With GGA-PBEsol, we obtain for LiZr3In4 (I4/mmm) a cell volume V (Z = 2) of 332.0 Å³.

With PET-OMAD-S+D3(BJ) (machine-learned potential), we obtain for monoclinic AuInCl4 (C2/m) a volume of the conventional unit cell of 285.0 Å³ and a number of atoms in the cell of 12.

With GGA-PBEsol, we obtain for LiNbO3-type lithium osmate a conventional cell volume (hexagonal axes) of 289.5 Å³ and a number of atoms in the cell of 30.

Calculations on Ba2Au6Tl3In3 (Pm) with HSE yield a cell volume V (14 atoms) of 356.4 Å³.

Calculations on tetragonal Na5Sr2As3 (I4/mmm) with GGA-PBE yield a conventional cell volume (Z = 2) of 580.2 Å³.

Calculations on Co3Ta4Se12 (P-1) with r²SCAN+rVV10 yield a unit cell volume of 401.7 Å³, a number of atoms in the cell of 19 and a volume per atom of 21.14 Å³.

With EAM (force field), we obtain for fct iron platinum a volume of the conventional unit cell of 25.69 Å³ and a number of atoms in the cell of 2.

Calculations on rhombohedral Cd3Hg2Se2Te3 (R3m) with LDA yield a volume of the conventional unit cell (hexagonal axes) of 937.8 Å³ and a number of formula units Z of 3.

With HSE, we obtain for rhombohedral In3Al2P3As2 (R3m) a volume of the conventional unit cell (hexagonal axes) of 736.1 Å³ and a number of formula units Z of 3.

Calculations on AgZnInTe3 (C2221) with r²SCAN yield a conventional cell volume of 771.6 Å³, a number of formula units Z of 4 and a volume per atom of 32.15 Å³.

Calculations on orthorhombic Bi2I4O13 (P212121) with SCAN yield a volume of the unit cell (Z = 4) of 1199 Å³.

Calculations on monoclinic Ta3Nb3Ga2N2 (Cm) with r²SCAN-L yield a conventional cell volume of 289.7 Å³, a number of formula units Z of 2 and a volume per atom of 14.48 Å³.

Calculations on tetragonal Pb2AlTaO6 (P4/mmm) with PET-OMAD-S+D3(BJ) (machine-learned potential) yield a unit cell volume (10 atoms) of 119.3 Å³ and a volume per atom of 11.93 Å³.

With r²SCAN, we obtain for cubic CsSm63 (Fm-3m) a volume of the conventional unit cell of 8771 Å³ and a number of atoms in the cell of 256.

With HISS, we obtain for trigonal TiSi5C6 (P3m1) a unit-cell volume (Z = 1) of 126.9 Å³.

Calculations on orthorhombic Zn3FeO4 (C222) with r²SCAN+U yield a unit cell volume (Z = 2) of 190.2 Å³ and a volume per atom of 11.89 Å³.

Calculations on orthorhombic TaNbP2 (Imm2) with LDA yield a cell volume of 122.6 Å³, a number of formula units Z of 2 and a volume per atom of 15.33 Å³.

With PET-MAD-S 1.6 (machine-learned potential), we obtain for hcp cadmium a unit cell volume of 44.54 Å³ and a number of atoms in the cell of 2.

Calculations on BiOBr2 (C2/m) with r²SCAN+D4 yield a unit-cell volume of 391.4 Å³ and a number of atoms in the cell of 16.

Calculations on Ba2NiCd (R3m) with r²SCAN+rVV10 yield a cell volume V (hexagonal axes) of 459.2 Å³ and a number of formula units Z of 3.

With GGA-PBEsol, we obtain for orthorhombic LiCdTi2Al2Ga2 (Fmm2) a unit cell volume (64 atoms) of 1005 Å³.

Calculations on monoclinic Ca2FeAlO6 (P21/c) with r²SCAN+U yield a cell volume V of 202.6 Å³, a number of atoms in the cell of 20 and a volume per atom of 10.13 Å³.

With GGA-PBEsol, we obtain for tetragonal LiFeI4 (I-4) a unit cell volume (Z = 2) of 440.4 Å³.

With r²SCAN, we obtain for hexagonal FeCoP (P-62m) a unit cell volume (Z = 3) of 96.75 Å³ and a volume per atom of 10.75 Å³.

Calculations on VTaGe (I4/mmm) with GGA-PBEsol yield a cell volume V (12 atoms) of 190.5 Å³.

Calculations on orthorhombic ScAlSn (Cmcm) with PET-OMat-S (machine-learned potential) yield a unit-cell volume of 258.0 Å³ and a number of formula units Z of 4.

With SevenNet-0 (machine-learned potential), we obtain for cubic MgMn4Sn (F-43m) a unit cell volume of 328.9 Å³, a number of formula units Z of 4 and a volume per atom of 13.71 Å³.

Calculations on monoclinic InSiS3 (C2/m) with rev-vdW-DF2 yield a unit cell volume of 440.2 Å³ and a number of atoms in the cell of 20.

With r²SCAN+rVV10, we obtain for trigonal magnesium phosphide (Mg3P2) (P-3m1) a conventional cell volume (5 atoms) of 96.15 Å³ and a volume per atom of 19.23 Å³.

With PET-OMAD-S (machine-learned potential), we obtain for half-Heusler HfCoBi a unit cell volume of 228.7 Å³ and a number of formula units Z of 4.

Calculations on Ti4WRu3 (P4/mmm) with SevenNet-l3i5 (machine-learned potential) yield a conventional cell volume (8 atoms) of 120.5 Å³.

Calculations on trigonal Ti6O (P-31m) with r²SCAN yield a cell volume of 106.6 Å³ and a number of atoms in the cell of 7.